First-principles data

Crystal	Symmetry	Method	Volumetric mass density [g cm⁻³]	E_compound − E_competing phases [meV atom⁻¹]	Cohesion energy [eV atom⁻¹]	DOS at the Fermi level [per eV per atom]
Ge2SiSe3	P21/m	r²SCAN+rVV10	4.43	86	3.75	0.04